CeNBr (space group P4/nmm, no. 129) by r2SCAN+rVV10 => ΔE_f -2.0 eV/atom